formula  symmetry  functional  result
1T-PtTe$_2$  -  r²SCAN+rVV10  cell volume 74.96 Å³; number of atoms in the cell 3; volume per atom 24.99 Å³
Ru3MoN2  P3m1  PET-MAD-S 1.6 (machine-learned potential)  volume of the conventional unit cell (6 atoms) 67.35 Å³
tetragonal GeSe$_2$  P4$_2$/mnm, No. 136  PET-OMAD-S (machine-learned potential)  unit cell volume (6 atoms) 139.8 Å³
Li3Ag3SbAs  P3m1  GGA-PBE  unit-cell volume 154.7 Å³; number of formula units Z 1; volume per atom 19.34 Å³
CaMoO3  Pnma  GGA-PBE  conventional cell volume 240.4 Å³; number of formula units Z 4
orthorhombic ZnGaSnAs$_3$  Imm2, No. 44  PET-OMAD-S (machine-learned potential)  unit cell volume (Z = 2) 291.7 Å³
monoclinic OsO$_4$  C2/c, No. 15  HSE06  unit cell volume (Z = 4) 409.2 Å³
orthorhombic SmNiSi$_2$  Cmcm, No. 63  r²SCAN  conventional cell volume (Z = 4) 267.5 Å³; volume per atom 16.72 Å³